HSE06 run on DyAlO₃ (dysprosium aluminum oxide) (space group #167) (remark: other calculations of this phase find no net moment) finished: magnetic moment = 5.0 μB/formula unit